First-principles data

When ordered Mg0.25Cd0.25Zn0.5O (space group I-42m, No. 121) is calculated with r²SCAN, the isochoric specific heat at 298 K is 0.478 J/(g K).

We ran r²SCAN on the silver scandium chromium oxide AgScCr2O8 (space group I-4m2, No. 119) and found that its isochoric specific heat at 298 K is 0.579 J/(g K).

We ran r2SCAN+rVV10 on EuAl2Cl8 (space group P2/c) and found that its isochoric specific heat at 298 K is 0.503 J/(g K).

When ordered Ga0.25Al0.75As (space group P-43m, No. 215) is calculated with r²SCAN, the isochoric specific heat at 298 K is 0.395 J/(g K).

When ZnAlF5·2H2O (space group Imma, No. 74) is calculated with r²SCAN, the isochoric specific heat at 298 K is 0.951 J/(g K).

When the cesium actinium fluoride CsAc3F10 (space group Fm-3m, No. 225) is calculated with r²SCAN, the isochoric specific heat at 298 K is 0.319 J/(g K).

When β-K2SO4-type Tl2SeO4 is calculated with r²SCAN, the isochoric specific heat at 298 K is 0.257 J/(g K).

When La2(HPO3)3·2H2O (space group P-1, No. 2) is calculated with r²SCAN, the isochoric specific heat at 298 K is 0.596 J/(g K).

We ran r²SCAN on Ca2Ge3O8 (space group C2/m, No. 12) and found that its isochoric specific heat at 298 K is 0.554 J/(g K).